Calculated properties

| compound | space group | method | result |
|---|---|---|---|
| Pt4Cu3 intermetallic | I4/mmm | PET-MAD-S 1.6 (machine-learned potential) | unit cell volume 192.7 Å³; number of formula units Z 2 |
| hafnium tantalum titanium nitride HfTa2Ti3N6 | P-6m2 | GGA-PBEsol | unit cell volume 120.5 Å³; number of atoms in the cell 12 |
| Mg2SnBi intermetallic | P1 | r2SCAN+rVV10 | unit cell volume (Z = 2) 228.1 Å³ |
| Y3Rh8Cu intermetallic | R3m | r²SCAN | unit cell volume (hexagonal axes) 610.6 Å³; number of formula units Z 3 |
| Sn4GeTe5 | R-3m | GGA-PBEsol | unit cell volume (hexagonal axes) 898.8 Å³; number of formula units Z 3 |
| L10 InMg | - | r²SCAN | unit cell volume (Z = 1) 45.36 Å³ |
| copper niobium oxide CuNb3O8 | C2/c | GGA-PBEsol | unit cell volume 547.8 Å³; number of formula units Z 4 |
| In3AlO6 | R-3 | HSE | unit cell volume (hexagonal axes) 706.2 Å³; number of formula units Z 6; volume per atom 11.77 Å³ |
| ZrAuGa2 intermetallic | P4/mmm | r²SCAN | unit cell volume 69.84 Å³; number of atoms in the cell 4 |
| Na2S2O6 | P21/c | GGA-PBE | unit cell volume 365.2 Å³; number of atoms in the cell 20 |
| PdAgGa2 intermetallic | P21/m | r²SCAN | unit cell volume 132.6 Å³; number of formula units Z 2; volume per atom 16.58 Å³ |
| copper indium gallium selenide Cu2InGaSe4 | Fmm2 | MACE-MPA-0 (machine-learned potential) | unit cell volume 767.4 Å³; number of formula units Z 4 |